Simulation summary

r²SCAN+rVV10 gives GeNbCl8 (space group Cmmm) a volume of the unit cell (40 atoms) of 1056 Å³ and a volume per atom of 26.40 Å³.
PBEsol predicts that InAl₃NSb₃ (space group Pmm2) has a unit cell volume of 189.9 Å³ and a number of formula units Z of 1.
PBEsol predicts that GaCoF₆ (space group R3̄) has a unit cell volume (hexagonal axes) of 282.4 Å³, a number of atoms in the cell of 24 and a volume per atom of 11.77 Å³.
PBE gives ordered AgTe₀.₅Se₀.₅ (space group Pca2₁) a volume of the unit cell of 412.8 Å³ and a number of atoms in the cell of 16.
r2SCAN predicts that Mo₃Se₂S₂ (space group C2/m) has a unit-cell volume (Z = 2) of 247.4 Å³.
HSE06 gives NaBaHgBi (space group F4̄3m) a unit cell volume of 543.4 Å³, a number of atoms in the cell of 16 and a volume per atom of 33.96 Å³.
r²SCAN+D3(BJ) gives Li₂ThBr₆ (space group P3̄1m) a unit cell volume (9 atoms) of 264.4 Å³.
r2SCAN predicts that Co₅Pt₂ (space group C2/m) has a volume of the conventional unit cell of 171.9 Å³ and a number of atoms in the cell of 14.
PBEsol gives AgLiCdSiSeS₃ (space group P1) a unit cell volume of 173.3 Å³ and a number of formula units Z of 1.
PBE+D3 gives LaCuOSe (space group P4/nmm) a cell volume V (Z = 2) of 144.7 Å³.
r²SCAN+rVV10 gives Sr₈As₅Br (space group I4̄) a unit cell volume of 843.6 Å³ and a number of atoms in the cell of 28.
PET-OMAD-S (machine-learned potential) gives SrAuLiSi₂ (space group I4̄m2) a cell volume V (Z = 2) of 188.6 Å³ and a volume per atom of 18.86 Å³.
SevenNet-l3i5+D3(BJ) (machine-learned potential) gives chromium(II) iodide (space group P2₁) a volume of the conventional unit cell of 187.4 Å³, a number of atoms in the cell of 6 and a volume per atom of 31.23 Å³.
EAM (force field) predicts that PdAg₂ (space group Pnma) has a unit cell volume of 198.0 Å³ and a number of formula units Z of 4.
SevenNet-l3i5 (machine-learned potential) gives zinc-blende ZnS (space group F-43m) a volume of the unit cell (Z = 4) of 161.9 Å³ and a volume per atom of 20.24 Å³.
MACE-MPA-0 (machine-learned potential) gives Nb2Ir3Pt3 (space group Fmmm) a unit cell volume of 495.1 Å³ and a number of atoms in the cell of 32.